Simulation summary

At the r2SCAN + SOC level, mobile holes (h⁺) in Sr2TaO3N in Cmcm shows a peak τ-scaled power factor σS²/τ at 300 K of 10 ×10¹⁰ W/(m K² s), a peak τ-scaled power factor σS²/τ at 600 K of 19 ×10¹⁰ W/(m K² s) and a peak τ-scaled power factor σS²/τ at 900 K of 26 ×10¹⁰ W/(m K² s).